First-principles data

When Ca2OsO4 (Cmce) is calculated with r2SCAN meta-GGA, the unit-cell volume (Z = 4) is 357.8 Å³. We ran HSE12s on CaMgAgAu4 (I-4m2) and found that its volume of the conventional unit cell is 277.5 Å³, its number of atoms in the cell is 14 and its volume per atom is 19.82 Å³. When Sr8Rh5 (Pm-3m) is calculated with r2SCAN meta-GGA, the unit-cell volume (Z = 1) is 381.3 Å³. When ThZr5C4N2 (P21/m) is calculated with r2SCAN meta-GGA, the unit cell volume is 328.6 Å³, the number of atoms in the cell is 24 and the volume per atom is 13.69 Å³.